r2SCAN+U shifted to the HSE06 gap run on Li2CuNiO4 (C2/c) finished: principal refractive index at 589 nm (65° from a) = 2.59, n (λ = 589 nm, E at 24° to c) = 2.88, b-axis refractive index at 589 nm = 3.05
r2SCAN+D3(BJ) run on Hf2GeS4Se2 (Cm) finished: calculated minimum vertical band gap = 0.902 eV
r²SCAN run on Sr2NiB10 (Pbam) finished: main component Vzz of the EFG tensor at Sr = 3.21 ×10²¹ V/m², EFG asymmetry parameter η at the Sr site = 0.50, modulus of the strontium nuclear quadrupole coupling e²Qq/h = 23.7 MHz, highest nuclear quadrupole resonance frequency of strontium = 3.86 MHz, main component Vzz of the EFG tensor at Ni = 7.93 ×10²¹ V/m², EFG asymmetry parameter η at the Ni site = 0.33
r²SCAN run on Hf3Mo (Immm) finished: incompressibility = 127 GPa
r²SCAN run on ZrCoP (Pnma), (210) surface, ending in P over Zr finished: perpendicular relaxation of the outermost phosphorus atoms away from the slab's central plane = -0.01 angstrom
r²SCAN run on ScHfRhGa (P4mm) finished: nearest-neighbour Hf–Rh distance = 2.76 angstrom, nearest-neighbour Sc–Rh distance = 2.87 angstrom, nearest-neighbour Hf–Ga distance = 2.88 angstrom
DD-RSH-CAM run on Bi12SiO20 (I23), vacancy on the O sublattice (V_O), site 8c at 0.41 0.41 0.41 (remark: further charges may be stable) finished: E(+/2+) - E_VBM = 3.89 eV, E_CBM - E(+/2+) = 0.38 eV, E(0/+) - E_VBM = 4.04 eV, E_CBM - E(0/+) = 0.23 eV
r²SCAN run on Li2CdNpF8 (I-4) finished: formation energy relative to the convex hull = 8 meV per atom, cohesive energy = 4.66 eV atom⁻¹, mass density = 5.84 g/cm^3, ΔHf (incl. SOC) = -3.355 eV atom⁻¹
r2SCAN+U and HSE06 run on CsFe(HPO4)F2 (C2221) finished: maximum effective transverse piezoelectric coefficient e31,f = 0.06 C m⁻², maximum energy harvesting figure of merit = 0.05 GPa
PBEsol run on W2Si (I4/mcm), Sn-on-Si substitution (Sn_Si), 1 in 8 finished: density of states within about 0.4 eV of the Fermi energy = 0.596 states/eV per atom
HSE06 + SOC run on BaZnTiSe4 (P4/nbm), holes finished: S at carrier concentration 1e+18 cm⁻³ and T = 600 K = 636 uV/K, S at carrier concentration 1e+19 cm⁻³ and T = 600 K = 438 uV/K, S at carrier concentration 1e+20 cm⁻³ and T = 600 K = 245 uV/K, S at carrier concentration 1e+21 cm⁻³ and T = 600 K = 84 uV/K
r2SCAN+rVV10 run on La2CoGaSb (P4/mmm) finished: maximum ρλ over the transport axes = 23.3 ×10⁻¹⁶ Ω m²